crystal & symmetry & functional & result \\
\hline
TlCaI$_3$ & Cmcm & r2SCAN+rVV10 & conduction-band density-of-states effective mass 0.56 m_e; effective density of states in the conduction band at 300 K 1.1e+19 cm⁻³; energy separation to the next conduction band 0.31 eV; hole eff. mass 1.7 m_e; density of states effective mass of holes 4.2 m_e; effective valence band density of states (300 K) 2.2e+20 cm⁻³ \\
ordered Rb$_{0.5}$Li$_{0.5}$YSe$_2$ & Cmcm & r2SCAN+rVV10 & hole effective mass along [001] 0.66 m_e; hole mass along the a-axis 1.2 m_e; m$_h$* along b 2.1 m_e \\